Computed values

When Cu<sub>3</sub>IrHgMg (space group R3m, no. 160) is calculated with HISS, the unit-cell volume (hexagonal axes, 18 atoms) is 269.8 Å³. When Au<sub>2</sub>NaCs (space group P4/mmm, no. 123) is calculated with DFT (r2SCAN), the unit cell volume is 117.1 Å³ and the number of atoms in the cell is 4. When CdMgS<sub>2</sub> (space group Cm, no. 8) is calculated with DFT (PBEsol), the cell volume V is 376.4 Å³ and the number of formula units Z is 4. When Ca<sub>10</sub>Ge<sub>16</sub>B<sub>6</sub>O<sub>51</sub> (space group Pba2, no. 32) is calculated with HSEsol, the volume of the conventional unit cell (Z = 2) is 1841 Å³.